SnGa4Sb2Se (I-42m, tetragonal) was studied in PET-OMAD-S (machine-learned potential), where its cell volume V equals 439.1 Å³ and its number of formula units Z equals 2. SnHf2 (I4/mcm, tetragonal) was studied in HSE, where its volume of the unit cell (Z = 4) equals 262.7 Å³ and its volume per atom equals 21.89 Å³. Within LDA, ScZrV2Sb2 (I4mm) is found to have a volume of the unit cell (Z = 2) of 221.3 Å³. Within HSE, InTl3O6 (Ibca, orthorhombic) is found to have a volume of the conventional unit cell (Z = 8) of 1138 Å³. Within PET-OMat-S+D3(BJ) (machine-learned potential), TaIrO4 (C2/m) is found to have a cell volume V of 321.5 Å³, a number of formula units Z of 4 and a volume per atom of 13.40 Å³. high-temperature hexagonal CsCuCl3 (P63/mmc) was studied in GGA-PBE, where its unit cell volume (Z = 2) equals 282.4 Å³. Pt3YP (I4mm, tetragonal) was studied in GGA-PBEsol, where its volume of the unit cell (Z = 2) equals 169.8 Å³ and its volume per atom equals 16.98 Å³. OsFeMg2O6 (R3, rhombohedral) was studied in r²SCAN+U, where its unit-cell volume (hexagonal axes) equals 309.9 Å³, its number of atoms in the cell equals 30 and its volume per atom equals 10.33 Å³. GaNaPH (P3m1, trigonal) was studied in LDA, where its volume of the conventional unit cell (Z = 1) equals 65.72 Å³ and its volume per atom equals 16.43 Å³. TlAuS2 (P4/mbm) was studied in HSE, where its unit cell volume equals 206.8 Å³ and its number of atoms in the cell equals 8. GaInCu2O4 (P-3m1, trigonal) was studied in PBE+U+D3(BJ), where its volume of the conventional unit cell (8 atoms) equals 100.9 Å³. SiGe (Pmma, orthorhombic) was studied in WC, where its volume of the unit cell (4 atoms) equals 86.74 Å³. AlIn2P3 (Imm2, orthorhombic) was studied in r²SCAN+rVV10, where its volume of the conventional unit cell equals 283.6 Å³, its number of atoms in the cell equals 12 and its volume per atom equals 23.63 Å³. AgHfZr (P4/nmm, tetragonal) was studied in GGA-PBEsol, where its volume of the unit cell (6 atoms) equals 120.4 Å³. Ni4HfMg (F-43m, cubic) was studied in r²SCAN, where its unit-cell volume (24 atoms) equals 311.2 Å³. NbTi4SiSb2 (I4/mcm, tetragonal) was studied in r²SCAN, where its volume of the unit cell (Z = 4) equals 560.3 Å³.